cubic Fe2CoGa in Fm-3m by SevenNet-l3i5 (machine-learned potential) => conventional cell volume 191.7 Å³, number of atoms in the cell 16
ZnAs2F8 in C2/c by r²SCAN+rVV10 => volume of the unit cell (44 atoms) 617.3 Å³, volume per atom 14.03 Å³
zavaritskite (bismuth oxide fluoride) by r2SCAN => conventional cell volume (Z = 2) 87.12 Å³
tetragonal SnGeS4 in P-421m by PBE => cell volume V 275.3 Å³, number of formula units Z 2
monoclinic Cs2Cu2TiGeO6 in Cm by r²SCAN+rVV10 => volume of the unit cell (Z = 2) 471.1 Å³
tetragonal SrNiZnAl2 in I4mm by rVV10+U => conventional cell volume 197.5 Å³, number of formula units Z 2
WMoP3Bi in Cm by BLYP => unit cell volume 222.6 Å³, number of formula units Z 2, volume per atom 18.55 Å³
tetragonal La2Ir4CuGe3 in P-4m2 by r2SCAN => cell volume 184.3 Å³, number of formula units Z 1
hexagonal GaAlSe2 in P-6m2 by HSE06+D3 => conventional cell volume 201.9 Å³, number of formula units Z 2
Ga2STe2 in Imm2 by PET-OMAD-S (machine-learned potential) => unit-cell volume 276.9 Å³, number of formula units Z 2, volume per atom 27.69 Å³
tetragonal Cs2LiInI6 in P4/mmm by PET-MAD-S 1.6 (machine-learned potential) => cell volume V (10 atoms) 426.8 Å³
Ta3Rh in Pm-3n by LDA => cell volume (Z = 2) 130.3 Å³
trigonal NaRhS2 in P-3m1 by PBEsol => cell volume V 70.16 Å³, number of formula units Z 1
Rb3RuO4 in P-1 by r2SCAN => unit cell volume (16 atoms) 314.1 Å³
tetragonal AgCuZnSiTe4 in I-4 by r²SCAN+rVV10 => volume of the conventional unit cell 443.0 Å³, number of atoms in the cell 16, volume per atom 27.69 Å³
B2 ScIr in Pm-3m by r2SCAN => cell volume (Z = 1) 33.12 Å³, volume per atom 16.56 Å³
rhombohedral barium manganite in R3m by PBE+U => cell volume V (hexagonal axes) 605.7 Å³, number of atoms in the cell 45
RbPbF3 in R3c by r²SCAN+rVV10 => unit-cell volume (hexagonal axes) 596.4 Å³, number of atoms in the cell 30
Ca2Sc6O in Fm-3m by PBEsol => volume of the unit cell (36 atoms) 834.9 Å³
Cu2FeSnS4 in Fmm2 by PBEsol => volume of the conventional unit cell 607.5 Å³, number of atoms in the cell 32
orthorhombic PdNi3Ti2Si2 in Pmm2 by PET-OMat-S (machine-learned potential) => unit cell volume (Z = 1) 102.9 Å³
orthorhombic La3CoPbO8 in Cmcm by PBE+U => unit cell volume 823.2 Å³, number of atoms in the cell 52
cubic Ge3As4 in I-43d by PET-OMat-S (machine-learned potential) => conventional cell volume 661.1 Å³, number of atoms in the cell 28
tetragonal Ni8In2Bi in P4/mmm by r2SCAN => cell volume V (Z = 1) 151.5 Å³